## tetragonal Cs2RbHgH5 [I4/mcm]
r2SCAN results
effective mass of conduction electrons within the a–b plane: 0.55 mₑ
electron effective mass along [001]: 0.46 mₑ

## monoclinic Na3Mg2NpSe6 [C2/m]
r2SCAN results
electron effective mass along [100]: 1.9 mₑ
m_e*[010]: 3.8 mₑ
effective mass of electrons along the ab-plane normal: 38 mₑ

## trigonal NaInNpBr6 [P-31c]
r2SCAN+rVV10 results
effective mass of conduction electrons within the a–b plane: 13 mₑ
electron effective mass along [001]: 15 mₑ

## CuPO4 [C2/c]
r2SCAN results
m_e*[010]: 2.9 mₑ
electron effective mass along [001]: 2.9 mₑ
effective mass of electrons normal to the (100) plane: 30 mₑ

## monoclinic BiAl(BO3)2 [C2]
r2SCAN results
electron effective mass m_e* at 3° from the (001) normal: 0.68 mₑ
electron effective mass at 3° from the a axis: 0.92 mₑ
m_e*[010]: 1.1 mₑ

## KMg2Cd2As3 [R-3m]
r2SCAN+rVV10 results
effective mass of conduction electrons within the a–b plane: 0.067 mₑ
electron effective mass along [001]: 0.18 mₑ

## CsFeAlH6 [P312]
r2SCAN results
effective mass of conduction electrons within the a–b plane: 1.1 mₑ
electron effective mass along [001]: 1.3 mₑ

## tetragonal Cu2BeGeTe4 [I-4]
r2SCAN+rVV10 results
effective mass of conduction electrons within the a–b plane: 0.22 mₑ
electron effective mass along [001]: 0.21 mₑ

## monoclinic Na3AsF6 [P21/c]
r2SCAN results
electron effective mass in a direction tilted 7 degrees from the c axis: 1.5 mₑ
m_e*[010]: 1.9 mₑ
electron mass in a direction 7° away from the perpendicular to the b–c plane: 2.2 mₑ

## Na2PbPuF8 [Pmmm]
r2SCAN results
electron effective mass along [100]: 4.8 mₑ

## monoclinic Tl3TeCl [C2/m]
r2SCAN+rVV10 results
electron mass in a direction 10° away from the perpendicular to the b–c plane: 0.27 mₑ
m_e*[010]: 0.40 mₑ
electron effective mass in a direction tilted 10 degrees from the c axis: 0.44 mₑ

## double perovskite Sr2ScReO6
r2SCAN results
electron mass in a direction 22° away from the perpendicular to the b–c plane: 1.5 mₑ
m_e*[010]: 4.1 mₑ
electron m* at 2° relative to [10−1]: 14 mₑ

## orthorhombic InGeF5 [Immm]
r2SCAN results
electron effective mass along [100]: 0.60 mₑ
m_e*[010]: 0.73 mₑ
electron effective mass along [001]: 1.7 mₑ

## monoclinic La2YScO6 [P21/c]
r2SCAN results
m_e*[010]: 1.5 mₑ
electron effective mass m_e* at 4° from the (001) normal: 1.6 mₑ
electron effective mass at 4° from the a axis: 4.1 mₑ

## monoclinic CsBePaS4 [P21/m]
r2SCAN+rVV10 results
electron effective mass along [100]: 5.0 mₑ
m_e*[010]: 8.7 mₑ

## monoclinic BaLu6Ge7O24 [P21/m]
r2SCAN results
electron mass in a direction 4° away from the perpendicular to the b–c plane: 0.42 mₑ
m_e*[010]: 0.43 mₑ
electron effective mass in a direction tilted 4 degrees from the c axis: 0.46 mₑ